Simulation summary

triclinic C$_{21}$H$_{18}$O (space group P$\bar{1}$, No. 2) / r2SCAN+rVV10 / volume of the conventional unit cell (Z = 2): 725.6 Å³ / volume per atom: 9.070 Å³